Computed values

According to DFT-r2SCAN, AsCu2LaSb [P4/nmm] has an avg. Im ε_inter for λ from 800 to 2500 nm of 20.

At the r2SCAN+U level, AgO8S2V [C2/m] shows a ΔE_hull of 0.0 meV/atom and a density of 3.78 g/cm³.